Calculated properties

Compound  Space group  Functional  Result
Pd2AgSn2  P-3m1  BEEF-vdW  unit cell volume 104.8 Å³; number of formula units Z 1; volume per atom 20.96 Å³
orthorhombic Ba<sub>7</sub>CuBi<sub>2</sub>  No. 36  r2SCAN+rVV10  unit cell volume 1847 Å³; number of formula units Z 4
tetragonal K<sub>2</sub>(O<sub>2</sub>)Cl  No. 139  r2SCAN  unit cell volume (10 atoms) 204.1 Å³; volume per atom 20.41 Å³
MnFe3Ni4  I4/mmm  MACE-MPA-0 (machine-learned potential)  unit cell volume 183.2 Å³; number of formula units Z 2
rhombohedral CSbO<sub>3</sub>  No. 166  r2SCAN+D3(BJ)-ATM  unit cell volume (hexagonal axes, Z = 6) 387.3 Å³
monoclinic Ga<sub>3</sub>InAs<sub>3</sub>Sb  No. 8  PET-OMat-S+D3(BJ) (machine-learned potential)  unit cell volume 410.9 Å³; number of formula units Z 2
monoclinic SiH<sub>3</sub>F (monofluorosilane)  No. 14  r2SCAN+D3(BJ)  unit cell volume (20 atoms) 252.7 Å³
orthorhombic Zn<sub>4</sub>Sn<sub>2</sub>O<sub>7</sub>(O<sub>3</sub>)  No. 44  r2SCAN  unit cell volume (Z = 2) 504.0 Å³
YHf2ZrN4  Imma  r2SCAN  unit cell volume (32 atoms) 394.9 Å³; volume per atom 12.34 Å³
FeSO4  Pnma  PBE  unit cell volume (Z = 4) 295.4 Å³
tetragonal Al<sub>4</sub>W<sub>5</sub>  No. 139  MACE-MPA-0 (machine-learned potential)  unit cell volume 278.6 Å³; number of atoms in the cell 18
tetragonal LaPdGa<sub>6</sub>  No. 123  PBE  unit cell volume (Z = 1) 157.1 Å³
Sr2TiSnO6  I4/m  PBEsol  unit cell volume 249.4 Å³; number of atoms in the cell 20
orthorhombic SrMg<sub>6</sub>La<sub>5</sub>  No. 71  PET-MAD-S 1.6 (machine-learned potential)  unit cell volume 773.4 Å³; number of atoms in the cell 24
bixbyite manganic oxide  No. 206  PBEsol  unit cell volume (Z = 16) 826.2 Å³; volume per atom 10.33 Å³
monoclinic LuScSi<sub>2</sub>O<sub>7</sub>  No. 5  r2SCAN  unit cell volume (Z = 2) 263.4 Å³
Ba3NBi  P63/mmc  HSE06  unit cell volume 343.4 Å³; number of atoms in the cell 10; volume per atom 34.34 Å³
fluorite-type cobalt disilicide  No. 225  r2SCAN  unit cell volume 150.1 Å³; number of atoms in the cell 12; volume per atom 12.51 Å³
trigonal Sr<sub>20</sub>TiO<sub>21</sub>  No. 147  r2SCAN  unit cell volume (Z = 1) 705.2 Å³
RbNaO2  Pmmn  PBEsol  unit cell volume 415.0 Å³; number of formula units Z 6
KNi4O8  I4/m  r2SCAN+U  unit cell volume 258.2 Å³; number of formula units Z 2
tetragonal La<sub>2</sub>CrO<sub>6</sub>  No. 121  PBE  unit cell volume 288.9 Å³; number of atoms in the cell 18
triclinic NaAgSn<sub>2</sub>F<sub>10</sub>·2H<sub>2</sub>O  No. 1  r2SCAN  unit cell volume 252.6 Å³; number of formula units Z 1
monoclinic RuPd<sub>3</sub>Si<sub>2</sub>Ge<sub>2</sub>  No. 6  optPBE-vdW  unit cell volume (Z = 1) 124.9 Å³